DFT results

1. trigonal P2TeO6F2 in P-3, conduction electrons: HSE06 + SOC (remark: The electrons are so heavy that they may hop rather than move in bands, which the calculation assumes) S (900 K, doping 1e+18 cm⁻³) -793 μV K⁻¹, S (900 K, doping 1e+19 cm⁻³) -594 μV K⁻¹, S (900 K, doping 1e+20 cm⁻³) -396 μV K⁻¹, S (900 K, doping 1e+21 cm⁻³) -194 μV K⁻¹
2. Sr4Mg3F14 in P-62m, holes: r2SCAN + SOC (remark: The holes are so heavy that they may hop rather than move in bands, which the calculation assumes) S (900 K, doping 1e+18 cm⁻³) 910 μV K⁻¹, S (900 K, doping 1e+19 cm⁻³) 712 μV K⁻¹, S (900 K, doping 1e+20 cm⁻³) 514 μV K⁻¹, S (900 K, doping 1e+21 cm⁻³) 317 μV K⁻¹
3. γ-Sr3WO6, p-type conduction: HSE06 (remark: The holes are so heavy that they may hop rather than move in bands, which the calculation assumes) S (900 K, doping 1e+18 cm⁻³) 838 μV K⁻¹, S (900 K, doping 1e+19 cm⁻³) 640 μV K⁻¹, S (900 K, doping 1e+20 cm⁻³) 442 μV K⁻¹, S (900 K, doping 1e+21 cm⁻³) 248 μV K⁻¹
4. monoclinic BaSr(CO3)2 in C2/c, p-type conduction: HSE06 + SOC S (900 K, doping 1e+18 cm⁻³) 772 μV K⁻¹, S (900 K, doping 1e+19 cm⁻³) 574 μV K⁻¹, S (900 K, doping 1e+20 cm⁻³) 376 μV K⁻¹, S (900 K, doping 1e+21 cm⁻³) 177 μV K⁻¹